| formula | symmetry | method | remark | energy of formation [eV/atom] |
|---|---|---|---|---|
| CrFe3Rh4 | #123 | r²SCAN | - | -0.18 |
| ordered Cd0.25Hg0.5Zn0.25Te0.25S0.75 | #38 | vdW-DF3-opt2 | doubtful: it includes the strain energy of another functional's geometry | -0.42 |
| AlIn3N2PSb | #8 | optB88-vdW | doubtful: it includes the strain energy of another functional's geometry | -0.03 |
| IrAs3 | Im-3 | vdW-DF2 | - | -0.27 |